First-principles data

[DFT (PBE)] FeB-type titanium monosilicide (space group Pnma): volume of the conventional unit cell (Z = 4) = 119.8 Å³, volume per atom = 14.97 Å³
[DFT (PBEsol)] CuMg (space group Pm-3m): volume of the conventional unit cell = 30.13 Å³, number of formula units Z = 1
[PET-OMAD-S (machine-learned potential)] Pd9Al2Sn intermetallic (space group P-3m1): volume of the conventional unit cell (Z = 1) = 176.5 Å³
[r2SCAN meta-GGA] cubic rubidium cadmium trifluoride: volume of the conventional unit cell = 86.13 Å³, number of atoms in the cell = 5
[PET-OMat-S (machine-learned potential)] ordered Ge0.5Si0.5O2 (space group P-42_1m): volume of the conventional unit cell = 106.4 Å³, number of atoms in the cell = 12
[r2SCAN meta-GGA] SrCdHf2O6 (space group Pmn21): volume of the conventional unit cell = 261.2 Å³, number of formula units Z = 2
[DFT (PBEsol)] ZrSi2 (zirconium disilicide) (space group P6_422): volume of the conventional unit cell (Z = 3) = 146.4 Å³
[PBE+D3(BJ)] MgGeN2 (magnesium germanium nitride) (space group P3m1): volume of the conventional unit cell = 49.07 Å³, number of formula units Z = 1